Calculated properties

DFT-r2SCAN predicts that hcp Co has an average Bader volume of Co of 10.6 Å³.
PET-OMat-S (machine-learned potential) predicts that SrNiSn2Ge (space group I4mm) has a bulk modulus of 61 GPa.